First-principles data

YBiTe₃ (space group R3m, no. 160) was studied in r²SCAN+rVV10, where its bulk modulus equals 30 GPa.

Ca₂BiIrO₆ (space group P2₁/c, no. 14) was studied in r²SCAN, where its bulk modulus equals 135 GPa.